DFT results

compound, functional, remark, result
BaCa/amorphous SiO2 gate stack, r2SCAN, a learned potential made the glass, "Φm,eff 2.83 eV; vacuum work function of the electrode cleaved from the insulator 2.43 eV"
crystalline TiZr on amorphous HfO2 with 2 O/nm² between them, r2SCAN, a learned potential made the glass; this method failed its lab check, "Φm,eff 3.668 eV"
crystalline W3Pt on amorphous ZrO2 with 7 O/nm² between them, r2SCAN, a learned potential made the glass; this method failed its lab check, "Φm,eff 4.755 eV"
HfTi/amorphous Al2O3 gate stack, r2SCAN, a learned potential made the glass; this method failed a lab check: effective work function on HfO₂, "Φm,eff 3.789 eV"
BaTa/amorphous HfSiO4 gate stack, r2SCAN, a learned potential made the glass; this method failed a lab check: effective work function on HfO₂, "Φm,eff 3.528 eV"
"crystalline Pt3Ta/amorphous ZrO2 gate stack, with 7 interfacial O atoms per nm²", r2SCAN, a learned potential made the glass; this method failed its lab check, "Φm,eff 5.387 eV"